compound & symmetry & system & method & remark & result & experiment \\
\hline
KHg2-type Al2Sr & - & - & r2SCAN meta-GGA & - & electron–phonon coupling constant λ 0.14; percentage of the electron-phonon coupling constant λ from the three lowest branches 20 %; superconducting transition temperature 0.00 K; superconducting critical temperature T_c (anisotropic calculation) 0.00 K; phonon-enhanced Sommerfeld coefficient 1.3 mJ/(K² mol of formula units); D(E_F) including both spins 0.16 per eV per atom & - \\
NiFeHf4P2 & Pm & - & r2SCAN meta-GGA & - & bulk modulus B 165 GPa & - \\
Be5Co & F-43m & - & r2SCAN meta-GGA & - & plasma frequency 5.03 eV; rms electron group velocity at E_F 4.29 ×10⁵ m/s; ρ_0λ product 8.87 ×10⁻¹⁶ Ω m²; spin polarization of the current -2 % & - \\
Nb3Te4Se2 & P3m1 & - & r2SCAN+rVV10 & - & computed E_gap 0.00 eV & - \\
PbTe & P63/mmc & +1% uniaxial strain along [0001] & TASK & - & energy at which optical absorption first reaches 10 per micrometre 2.312 eV; reflectance at 589 nm 42.76 %; 589 nm refractive index 4.777; 589 nm extinction coefficient 0.085; 193 nm refractive index 0.678; 193 nm extinction coefficient 2.181 & unstrained PbTe (Fm-3m): refractive index 5.48 (at 18520 nm) \\
BeHgSe2 & I-42d & - & r2SCAN meta-GGA & - & electron Fröhlich coupling constant 0.700; polaron binding energy for electrons 13 meV; electron effective mass including polaronic renormalisation 0.16 mₑ; Fröhlich electron-phonon coupling parameter for holes 1.20; binding energy of the hole polaron 23 meV & - \\
BeZnTe2 & Pmn21 & at 600 K & r2SCAN+rVV10 & - & cubic anharmonic force as a percentage of the harmonic force at classical thermal displacements 28; 100 × τ_4ph⁻¹/τ_total⁻¹ for heat-carrying modes 19; tunnelling contribution as a percentage of thermal conductivity 1 & - \\
HfIr2Si2 & I4/mmm & - & r2SCAN meta-GGA & - & average Hf Bader charge 1.84 e; average Ir Bader charge -1.73 e; average Si Bader charge 0.81 e & - \\
Fm-3m ThGe(100) on I4/m Nb5Te4(110) & - & - & r2SCAN+rVV10 & - & work of separation W_sep 0.998 J/m²; minimum atom–atom distance between film and substrate 2.84 Å; contact potential -0.0568 eV & - \\
NiAs-type ScTe & - & - & r2SCAN+rVV10 & metallic, and in good metals electrons carry most of the heat & r²SCAN Wiedemann-Franz electronic thermal conductivity κ_el at 300 K 17 W/mK; K/G 1.81; longitudinal acoustic velocity 4.64 km/s; speed of sound (transverse waves) 2.62 km/s; average sound velocity 2.91 km/s; T_D 295 K; minimum lattice thermal conductivity 0.64 W/mK & - \\
film of GeSb2Te4(0001) on Cs2TeCl6(111) & - & - & r2SCAN+rVV10 & - & work of separation W_sep 0.20 J/m²; minimum atom–atom distance between film and substrate 3.77 Å; interface dipole barrier 0.20 eV & - \\
alpha-quartz SiO2 & - & Cd_Si defect & DD-RSH-CAM & - & (-1/-2) level relative to the valence band maximum 5.65 eV; (-1/-2) level's depth below the conduction band minimum 5.29 eV & - \\
GaIn3Pd4 & P4/mmm & - & r2SCAN meta-GGA & - & R(450 nm) 43 %; R(550 nm) 47 %; R(633 nm) 53 %; R(650 nm) 57 % & - \\
ScBi3O6 & R-3 & H_i defect & DD-RSH-CAM & - & (+1/-1) level relative to the valence band maximum 3.17 eV; (+1/-1) level's depth below the conduction band minimum 0.89 eV & - \\
CrAs2 & Pnnm & - & r2SCAN meta-GGA & - & E_form -0.28 eV per atom & - \\
Sc2ZrRu & Imm2 & - & r2SCAN meta-GGA & - & Ru quadrupolar coupling constant C_Q (absolute value) 128 MHz; Ru NQR frequency ν_NQR (highest line) 35.4 MHz & - \\
C11H8AgN5O3 & P-1 & - & r2SCAN+rVV10 & - & hole effective mass m_h* at 2° from [010] 18 mₑ & - \\
Np2CrK2S6 & C2/m & - & r2SCAN+rVV10 & - & magnitude of the spin contribution to the chromium magnetic moment in the presence of SOC 2.89 μ_B; net μ_spin (SOC) 9.74 μB per formula unit & - \\
Ta2Cu & P21/m & - & r2SCAN meta-GGA & - & lowest zone-center optical phonon frequency (negative if imaginary) 65.84 cm⁻¹ & - \\
TaN(11-20) (P-6m2) on a ScAlN2(100) [wurtzite (11-20)] substrate & - & - & r2SCAN+rVV10 with HSE06 band edges & this method failed a lab check: a barrier's change between two metals on one substrate & electron Schottky barrier 1.72 eV; hole Schottky barrier 2.49 eV & - \\
Sn5Ga2In12 & C2/m & - & r2SCAN meta-GGA & - & volume 26.8 A^3/atom & - \\
NpRb3F8 & I4/mmm & - & r2SCAN+U & - & magnetic moment 0.17 μB per atom & - \\
InYbCsTe3 & Cmcm & - & r2SCAN+rVV10 & - & In quadrupolar coupling constant C_Q (absolute value) 150 MHz; In NQR frequency ν_NQR (highest line) 23.8 MHz & - \\
InPS3Se & P1 & +3% uniaxial strain along [001], other dimensions held & r2SCAN meta-GGA & - & average nearest-neighbor distance 2.156 Å; minimum first-shell distance around S 2.049 Å; largest S–ligand distance in the first coordination shell 2.055 Å & - \\
Fe(111) on a Cs2SnCl6(111) substrate & - & - & r2SCAN+rVV10 with HSE06 band edges & this method failed a lab check: a barrier's change between two metals on one substrate & electron Schottky barrier -0.163 eV; hole Schottky barrier 4.08 eV & - \\
V4WIn3 & P4/mmm & - & r2SCAN meta-GGA & doubtful: it includes the strain energy of another functional's geometry & E_form 0.12 eV per atom & - \\
Mn3Cd3Se4Te2 & P3m1 & on the lattice of Mg3Mn3Se4Te2 & HISS & - & magnetic moment 1.25 μB per atom & - \\
half-Heusler SnPtZr & - & -3% uniaxial strain along [001] & DFT (PBEsol) & - & lowest zone-center optical phonon frequency (negative if imaginary) 169.4 cm⁻¹ & - \\
Mg2ZrGa & P4/mmm & - & r2SCAN meta-GGA & - & shear modulus 52.7 GPa; E-modulus 128 GPa; transverse contraction ratio 0.22; crystal density 4.47 g cm⁻³; modulus of hydrostatic compression 75.4 GPa; universal anisotropy 0.76 & - \\
PdRuSr2N & P4/mmm & - & r2SCAN meta-GGA & - & ρλ figure of merit along the worst transport axis 19.7 ×10⁻¹⁶ Ω m² & - \\
AuRuZr2 & P4/mmm & - & r2SCAN meta-GGA & - & L* 75; CIELAB a* 2; CIELAB yellow-blue coordinate b* 5; colour coordinate C* (CIELAB) 6 & - \\
AuLa & P63/mmc & - & r2SCAN meta-GGA & - & E_form -0.78 eV per atom & - \\